DFT results

| Formula | Space group | Theory | Result |
|---|---|---|---|
| ordered GaSe0.75S0.25 | P3m1, No. 156 | CHGNet 0.3.0+D3(BJ) (machine-learned potential) | cell volume V (16 atoms) 368.1 Å³; volume per atom 23.00 Å³ |
| CoIr3Ni2Si3 | P3m1, No. 156 | PBEsol | conventional cell volume (9 atoms) 121.1 Å³; volume per atom 13.46 Å³ |